MS1 predicts that CoMn (space group Pm-3m, #221) (+4.5% uniaxial strain along [001]) has a net moment of 2.05 μB/atom. r²SCANh predicts that HfSiO4 (space group I41/amd) has a net moment of 0.00 μB/atom. r²SCAN+U predicts that IrNiNaO4 (space group Imma, #74) has a net moment of 0.00 μB/atom. r²SCAN predicts that Sn3Sc4 (space group I-43d, #220) has a net moment of 0.00 μB/atom.